First-principles data

Ni1 Si1 Ta1 (Pnma, No. 62) by r2SCAN -> reflectivity at 450 nm 47 %, reflectivity at 550 nm 48 %, reflectivity at 633 nm 50 %, reflectivity at 650 nm 50 %
Ba1 P3 Rh5 (Cmcm, No. 63) by r2SCAN -> reflectivity at 450 nm 51 %, reflectivity at 550 nm 53 %, reflectivity at 633 nm 54 %, reflectivity at 650 nm 54 %